First-principles data

MgPdAl2 [Cmcm], pair: Al Mg; PET-MAD scaled to r2SCAN, in a cluster expansion on structures that the potential relaxed and DFT didn't; DFT-scaled disordering temperature from a machine-learning potential's cluster expansion 3489 K; proportion of anti-site defects at 1000 K (MLIP-based CE, DFT-scaled) 0.6 %; DFT-scaled ordering energy (ML potential cluster expansion) 141 meV/atom